| Compound | Symmetry | System | Method | Result |
|---|---|---|---|---|
| wurtzite ZnTe | P63mc | -1.2% biaxial strain in the (0001) plane | PET-MAD-S 1.6 (machine-learned potential) | strain energy per atom 2.674 meV/atom; average in-plane stress (σ<sub>xx</sub> + σ<sub>yy</sub>)/2 (tensile > 0) -1.275 GPa |
| cubic LiHgP | #216 | +1% biaxial strain in the (111) plane | DFT (PBE) | strain energy per atom 1.252 meV/atom; average in-plane stress (σ<sub>xx</sub> + σ<sub>yy</sub>)/2 (tensile > 0) 1.048 GPa |
| monoclinic Fe<sub>7</sub>Co | #12 | +1.5% uniaxial strain along [001] | EAM (force field) | strain energy per atom 2.250 meV/atom; uniaxial stress (tension positive) 4.013 GPa |
| α-Si3N4 | P31c | +3% biaxial strain in the (11-20) plane, other dimensions held | PET-OMat-S (machine-learned potential) | strain energy per atom 30.16 meV/atom; average in-plane stress (σ<sub>xx</sub> + σ<sub>yy</sub>)/2 (tensile > 0) 14.35 GPa |
| hexagonal ordered Si<sub>0.5</sub>Ge<sub>0.5</sub> | #187 | -1.2% biaxial strain in the (10-10) plane | Tersoff (force field) | strain energy per atom 3.651 meV/atom; average in-plane stress (σ<sub>xx</sub> + σ<sub>yy</sub>)/2 (tensile > 0) -2.326 GPa |
| zincblende cadmium sulfide | #216 | -0.75% biaxial strain in the (111) plane | Stillinger-Weber (force field) | strain energy per atom 1.223 meV/atom; average in-plane stress (σ<sub>xx</sub> + σ<sub>yy</sub>)/2 (tensile > 0) -1.064 GPa |
| trigonal GaBP<sub>2</sub> | #156 | +2% biaxial strain in the (0001) plane | DFT (PBE) | strain energy per atom 9.557 meV/atom; average in-plane stress (σ<sub>xx</sub> + σ<sub>yy</sub>)/2 (tensile > 0) 4.555 GPa |
| zincblende aluminum phosphide | #216 | +0.75% shear strain between [001] and [110] | PBE+D4 | strain energy per atom 0.220 meV/atom; shear stress σ<sub>s</sub> 0.467 GPa |